Formula & Symmetry & Theory & Remark & Result \\
\hline
Li$_3$Hg$_2$In$_3$Se$_6$S$_2$ & P1 & HISS & - & volume of the conventional unit cell 411.5 Å³; number of formula units Z 1 \\
PtFe & R-3m & MACE-MPA-0 (machine-learned potential) & not the ground state & conventional cell volume (hexagonal axes, Z = 6) 168.6 Å³ \\
Cs$_3$MgBr$_4$Cl & I4/mcm & r2SCAN+rVV10 & - & unit cell volume 1350 Å³; number of formula units Z 4 \\
HoNi4B & P6/mmm, #191 & r2SCAN & - & unit cell volume (12 atoms) 144.0 Å³ \\
Th-Al compound Th$_3$Al$_4$ & Immm & r2SCAN & - & cell volume V (Z = 2) 358.7 Å³ \\
YAsV2O8 & I-4m2 & LDA & - & unit cell volume 293.7 Å³; number of formula units Z 2 \\
tantalum aluminum gallium germanide Ta$_8$AlGaGe$_2$ & P422 & r2SCAN+SOC & - & conventional cell volume 201.3 Å³; number of formula units Z 1; volume per atom 16.78 Å³ \\
MgSe & R3m & HSE06 & - & cell volume (hexagonal axes) 474.8 Å³; number of atoms in the cell 18; volume per atom 26.38 Å³ \\